[r2SCAN+rVV10] CaO (100) (Fm-3m) grown on Al2O3 (0001) (R-3c): ideal work of separation = 1.84 J m-2, minimum atom–atom distance between film and substrate = 1.77 Å, interface dipole barrier = -0.376 eV
[r2SCAN+rVV10] P63/mmc Ru(0001) on Im-3m Mo(100): ideal work of separation = 5.12 J m-2, minimum atom–atom distance between film and substrate = 2.51 Å, contact potential difference (CPD) = 1.10 eV
[r2SCAN+rVV10] bilayer AuI: W_sep = 0.27 J m-2, interfacial shear stiffness = 14.5 GPa/nm, spacing between the closest atomic planes of the two layers = 2.769 Å
[r2SCAN+rVV10] I-4 ZnAl2Te4(100) on I4/mmm K2MgH4(001): ideal work of separation = 0.13 J m-2, minimum atom–atom distance between film and substrate = 3.08 Å, interface dipole barrier = 0.58 eV
[r2SCAN+rVV10] Mg2Sn (111) (Fm-3m) grown on InGaAs2 (100) (P-4m2) [zincblende (110)]: ideal work of separation = 0.77 J m-2, minimum atom–atom distance between film and substrate = 2.55 Å, interface dipole barrier = -1.16 eV
[r2SCAN+rVV10] MgSe2 (100) (Pa-3) grown on KMgF3 (100) (Pm-3m): ideal work of separation = 0.358 J m-2, minimum atom–atom distance between film and substrate = 2.01 Å, interface dipole barrier = 1.04 eV
[r2SCAN+rVV10] F-43m CdTe(111)B on P21/c BaO2H2(10-1): ideal work of separation = 0.58 J m-2, minimum atom–atom distance between film and substrate = 2.10 Å, interface dipole barrier = 1.11 eV
[r2SCAN+rVV10] Mo5Si3 (100) (I4/mcm) grown on TiC (100) (Fm-3m): ideal work of separation = 3.11 J m-2, minimum atom–atom distance between film and substrate = 2.12 Å, contact potential difference (CPD) = -0.330 eV
[r2SCAN+rVV10] YGe3 (001) (Cmcm) grown on Ge (111) (Fd-3m) (remark: this method failed a lab check: work of separation): ideal work of separation = 2.09 J m-2
[r2SCAN+rVV10] ZrB2 (10-11) (P6/mmm) grown on Li3Sb (111) (Fm-3m) (remark: this method failed a lab check: work of separation): ideal work of separation = 1.48 J m-2
[r2SCAN+rVV10] Fm-3m BaO(100) on Fm-3m BaS(100): ideal work of separation = 0.448 J m-2, minimum atom–atom distance between film and substrate = 2.97 Å, interface dipole barrier = -0.774 eV
[r2SCAN+rVV10] LaS (100) (Fm-3m) grown on La3TaO7 (001) (Cmcm) (remark: this method failed a lab check: work of separation): ideal work of separation = 0.984 J m-2